Computed values

Na2CdPb (F-43m) was studied in HSE06, where its calculated E_gap equals 0.00 eV.

Within HSE06, Na2Cd2TeO6 (C2/m) is found to have a calculated E_gap of 3.00 eV.

TaMoRuCo4Rh (Amm2) (+3% uniaxial strain along [100], other dimensions held) was studied in HSE06, where its calculated E_gap equals 0.00 eV.

ZrCd3 (Pm-3m) was studied in LAK, where its calculated E_gap equals 0.00 eV.

Within HSE06, TiMnNiGa (F-43m) is found to have a calculated E_gap of 0.00 eV.

Within HSE12s+SOC, Pt4GaSn (P4/mmm) is found to have a calculated E_gap of 0.00 eV.

PtBr2F2 (C2/c) was studied in HSE06, where its calculated E_gap equals 2.74 eV.

Within HSE06, Co2(PO4)Cl (C2/c) is found to have a calculated E_gap of 4.50 eV.

Within mBJ, C4Cl3CoO4Si (R3) is found to have a calculated E_gap of 4.40 eV.

LiHAt (C2/m) was studied in HSE06, where its calculated E_gap equals 4.95 eV.

Within HSE06, C10H20I2N2O2Si2 (P2_1/c) is found to have a calculated E_gap of 4.40 eV.

InSbO3 (R-3) was studied in HSE06, where its calculated E_gap equals 1.50 eV.

AgCuGa2Se4 (I-42m) (keeping the AgCuAl2Se4 lattice) was studied in evGW0@r²SCAN, where its calculated E_gap equals 0.63 eV.

K2S2O7 (C2/c) was studied in HSE06, where its calculated E_gap equals 7.50 eV.

Within r²SCAN+D3(BJ)-ATM, the CuTa2O6 (100) surface (Imm2) (5.7 Å slab) is found to have a calculated E_gap of 0.75 eV. Measurements on bulk CuTa2O6 (phase not stated) find a band gap of 2.4 eV (approximate).

Within HSE03, the (010) surface of Li2PbGeS3Se (Cm) (9.2 Å film) is found to have a calculated E_gap of 2.67 eV.

the ScNbSi (100) surface (I4/mmm) (7.7 Å slab) was studied in HSE06, where its calculated E_gap equals 0.00 eV.

Within LDA, 3R-TaS2 (uniaxially strained by -2% along [0001]) is found to have a calculated E_gap of 0.00 eV.

Within r2SCAN, Zr2ZnIn3 (Cmmm) is found to have a calculated E_gap of 0.00 eV.

Within HSE06, Ba3Bi2 (P-3m1) is found to have a calculated E_gap of 0.59 eV.

NaAlH4 (I4_1/a) was studied in HSE06, where its calculated E_gap equals 5.81 eV.

Within DD-r²SCANH, Cs2MgPbSe4 (I-42m) is found to have a calculated E_gap of 2.69 eV.

Within AM05, MnSn (C2/m) is found to have a calculated E_gap of 0.00 eV.

PuBrCl (P3m1) was studied in HSE06, where its calculated E_gap equals 0.00 eV.